- Rb3SmP2S8 [P21]: r²SCAN+rVV10 mean atoms-in-molecules (AIM) basin volume for Rb 27.7 Å³, mean atoms-in-molecules (AIM) basin volume for Sm 17.6 Å³, mean atoms-in-molecules (AIM) basin volume for P 9.8 Å³, mean atoms-in-molecules (AIM) basin volume for S 31.2 Å³
- InGa3PSb3 [No. 156], uniaxially strained by +1% along [0001]: GAM minimum optical phonon frequency ω_min at the Γ point (imaginary modes negative) 34.45 1/cm